crystal, symmetry, case, functional, γel [mJ/(mol K²)]
ScZrRuCo, P4mm, "(110) surface, 6.7 Å film", PBEsol+DMFT, 12.368
Ti2Co4CuRh, P4/mmm, at 10 GPa, PBEsol+DMFT, 30.048